* In0.6875Ga0.3125As0.4375Sb0.5625/In0.25Al0.75As0.625Sb0.375 grown on InAs(001): HSE06 with spin–orbit coupling CBO (In0.25Al0.75As0.625Sb0.375 relative to In0.6875Ga0.3125As0.4375Sb0.5625) 0.738 eV, VBO (In0.6875Ga0.3125As0.4375Sb0.5625 relative to In0.25Al0.75As0.625Sb0.375) 0.398 eV, calculated band gap Eg of In0.6875Ga0.3125As0.4375Sb0.5625 0.131 eV, calculated band gap Eg of In0.25Al0.75As0.625Sb0.375 1.268 eV